Formula; Symmetry; Case; Theory; Result
CuAu5; C2/m; -; r²SCAN; E_f -0.01 eV atom⁻¹
BaScO3; Pm-3m; -; r²SCAN; "average QTAIM charge of Ba 1.59 e; average QTAIM charge of Sc 2.08 e; average QTAIM charge of O -1.22 e"
NbPd5Cu2; I4/mmm; -; r²SCAN; "absorptive part of the interband relative permittivity at 0.5 eV 45; absorptive part of the interband relative permittivity at 0.75 eV 23; absorptive part of the interband relative permittivity at 1 eV 38; absorptive part of the interband relative permittivity at 1.25 eV 59; absorptive part of the interband relative permittivity at 1.5 eV 53; absorptive part of the interband relative permittivity at 2 eV 29"
In2Ti2O7; C2/m, #12; -1% (001) biaxial strain; CAM-B3LYP+SOC; lowest zone-center optical phonon frequency (negative if imaginary) 112.8 cm-1